Compound; Symmetry; System; Theory; Median phonon group velocity (heat-carrying modes, minimum-κ direction) [km/s]; Median phonon scattering time for heat-carrying modes in the direction of poorest heat conduction [ps]
NbS2Br2; P-1; at 300 kelvin; r2SCAN+rVV10; 1.2; 33